{"formula": "Cs1 O2 P1 S1", "sg": "P-1", "case": "for T = 300 K", "xc": "r2SCAN+rVV10", "frequency below which heat is carried (50%) [cm-1]": 22}
{"formula": "CuMnVS4", "sg": "Imma", "case": "at 300 K", "xc": "r²SCAN", "frequency below which heat is carried (50%) [cm-1]": 45, "frequency below which heat is carried (90%) [cm-1]": 111}
{"formula": "FeScIrO6", "sg": "P-31c", "case": "at 300 K", "xc": "r2SCAN+U", "frequency below which heat is carried (50%) [cm-1]": 64, "frequency below which heat is carried (90%) [cm-1]": 239}
{"formula": "S1 Sc1 Se1", "sg": "P-1", "case": "for T = 600 K", "xc": "r²SCAN", "frequency below which heat is carried (50%) [cm-1]": 59, "frequency below which heat is carried (90%) [cm-1]": 209}
{"formula": "Ag2 Mg2 O6 Te1", "sg": "C2/m", "case": "for T = 600 K", "xc": "r²SCAN", "frequency below which heat is carried (50%) [cm-1]": 47, "frequency below which heat is carried (90%) [cm-1]": 183}
{"formula": "GeP2", "sg": "Pbam", "case": "at 300 K", "xc": "r2SCAN+rVV10", "frequency below which heat is carried (50%) [cm-1]": 79, "frequency below which heat is carried (90%) [cm-1]": 165}
{"formula": "AsTe", "sg": "P-1", "case": "at 300 K", "xc": "r2SCAN+rVV10", "frequency below which heat is carried (50%) [cm-1]": 27, "frequency below which heat is carried (90%) [cm-1]": 67}
{"formula": "huntite-type neodymium aluminum borate", "case": "for T = 300 K", "xc": "r²SCAN", "frequency below which heat is carried (50%) [cm-1]": 105, "frequency below which heat is carried (90%) [cm-1]": 267}